{"compound": "Ge3Te2Se", "space_group": "Pmmn", "system": "holes", "method": "HSE06 + spin-orbit coupling", "(PF/τ)_max (300 K) [×10¹⁰ W/(m K² s)]": 22, "(PF/τ)_max (600 K) [×10¹⁰ W/(m K² s)]": 66, "(PF/τ)_max (900 K) [×10¹⁰ W/(m K² s)]": 110}
{"compound": "CdBeTe2", "space_group": "Cm, No. 8", "system": "holes", "method": "r2SCAN + spin-orbit coupling", "(PF/τ)_max (300 K) [×10¹⁰ W/(m K² s)]": 5.1, "(PF/τ)_max (600 K) [×10¹⁰ W/(m K² s)]": 16, "(PF/τ)_max (900 K) [×10¹⁰ W/(m K² s)]": 29}
{"compound": "MgS2", "space_group": "Pa-3, No. 205", "system": "holes", "method": "r2SCAN + spin-orbit coupling", "(PF/τ)_max (300 K) [×10¹⁰ W/(m K² s)]": 22, "(PF/τ)_max (600 K) [×10¹⁰ W/(m K² s)]": 48, "(PF/τ)_max (900 K) [×10¹⁰ W/(m K² s)]": 70}
{"compound": "Cs2PtH4", "space_group": "P42/mnm, No. 136", "system": "electrons", "method": "r2SCAN + spin-orbit coupling", "(PF/τ)_max (300 K) [×10¹⁰ W/(m K² s)]": 19, "(PF/τ)_max (600 K) [×10¹⁰ W/(m K² s)]": 32, "(PF/τ)_max (900 K) [×10¹⁰ W/(m K² s)]": 40}
{"compound": "hafnium carbodiimide", "space_group": "Pbcn, No. 60", "system": "holes", "method": "r2SCAN + spin-orbit coupling", "(PF/τ)_max (600 K) [×10¹⁰ W/(m K² s)]": 21, "(PF/τ)_max (900 K) [×10¹⁰ W/(m K² s)]": 27}
{"compound": "TbN", "space_group": "Fm-3m", "system": "electrons", "method": "HSE06", "(PF/τ)_max (300 K) [×10¹⁰ W/(m K² s)]": 8.9, "(PF/τ)_max (600 K) [×10¹⁰ W/(m K² s)]": 24, "(PF/τ)_max (900 K) [×10¹⁰ W/(m K² s)]": 43}
{"compound": "dilithium peroxide", "space_group": "P-6m2, No. 187", "system": "electrons", "method": "r2SCAN + spin-orbit coupling", "(PF/τ)_max (300 K) [×10¹⁰ W/(m K² s)]": 14, "(PF/τ)_max (600 K) [×10¹⁰ W/(m K² s)]": 52, "(PF/τ)_max (900 K) [×10¹⁰ W/(m K² s)]": 100}
{"compound": "KLi2As", "space_group": "Pmmn, No. 59", "system": "electrons", "method": "HSE06 + spin-orbit coupling", "(PF/τ)_max (300 K) [×10¹⁰ W/(m K² s)]": 2.1, "(PF/τ)_max (600 K) [×10¹⁰ W/(m K² s)]": 5.9, "(PF/τ)_max (900 K) [×10¹⁰ W/(m K² s)]": 11}
{"compound": "erbium oxyselenide", "space_group": "P-3m1, No. 164", "system": "electrons", "method": "HSE06", "(PF/τ)_max (300 K) [×10¹⁰ W/(m K² s)]": 9.0, "(PF/τ)_max (600 K) [×10¹⁰ W/(m K² s)]": 25, "(PF/τ)_max (900 K) [×10¹⁰ W/(m K² s)]": 43}
{"compound": "AgAlSeS", "space_group": "Cc, No. 9", "system": "electrons", "method": "HSE06 + spin-orbit coupling", "(PF/τ)_max (300 K) [×10¹⁰ W/(m K² s)]": 1.8, "(PF/τ)_max (600 K) [×10¹⁰ W/(m K² s)]": 5.0, "(PF/τ)_max (900 K) [×10¹⁰ W/(m K² s)]": 9.0}
{"compound": "La2ZnPdO6", "space_group": "P21/c, No. 14", "system": "electrons", "method": "r2SCAN + spin-orbit coupling", "(PF/τ)_max (300 K) [×10¹⁰ W/(m K² s)]": 15, "(PF/τ)_max (600 K) [×10¹⁰ W/(m K² s)]": 37, "(PF/τ)_max (900 K) [×10¹⁰ W/(m K² s)]": 50}
{"compound": "Ba2AlH7", "space_group": "C2/c", "system": "electrons", "method": "HSE06 + spin-orbit coupling", "(PF/τ)_max (300 K) [×10¹⁰ W/(m K² s)]": 10, "(PF/τ)_max (600 K) [×10¹⁰ W/(m K² s)]": 18, "(PF/τ)_max (900 K) [×10¹⁰ W/(m K² s)]": 23}
{"compound": "CaTaNbO6", "space_group": "P-31c", "system": "electrons", "method": "r2SCAN + spin-orbit coupling", "remark": "The electrons are so heavy that they may hop rather than move in bands, which the calculation assumes", "(PF/τ)_max (300 K) [×10¹⁰ W/(m K² s)]": 8.8, "(PF/τ)_max (600 K) [×10¹⁰ W/(m K² s)]": 11, "(PF/τ)_max (900 K) [×10¹⁰ W/(m K² s)]": 13}
{"compound": "CuGeSiP3", "space_group": "Cm, No. 8", "system": "electrons", "method": "HSE06 + spin-orbit coupling", "max. power factor/τ (Seebeck magnitude ≥ 100 μV/K, T = 300 K) [×10¹⁰ W/(m K² s)]": 12, "max. power factor/τ (Seebeck magnitude ≥ 100 μV/K, T = 600 K) [×10¹⁰ W/(m K² s)]": 39}
{"compound": "InGa2N3", "space_group": "Cmc21, No. 36", "system": "electrons", "method": "r2SCAN + spin-orbit coupling", "(PF/τ)_max (300 K) [×10¹⁰ W/(m K² s)]": 1.5, "(PF/τ)_max (600 K) [×10¹⁰ W/(m K² s)]": 4.0, "(PF/τ)_max (900 K) [×10¹⁰ W/(m K² s)]": 7.2}
{"compound": "Sr2AgO2F", "space_group": "R-3m", "system": "holes", "method": "HSE06 + spin-orbit coupling", "(PF/τ)_max (300 K) [×10¹⁰ W/(m K² s)]": 27, "(PF/τ)_max (600 K) [×10¹⁰ W/(m K² s)]": 36, "(PF/τ)_max (900 K) [×10¹⁰ W/(m K² s)]": 39}